{"formula": "Cd2GeSiAs4", "sg": "I-4", "xc": "SG4", "frequency of the lowest Γ-point optical mode (negative values denote imaginary frequencies) [cm-1]": 38.89}